First-principles data

r2SCAN meta-GGA gives As1 Ga4 P2 Sb1 (space group P3m1) a formation energy of -0.36 eV atom⁻¹.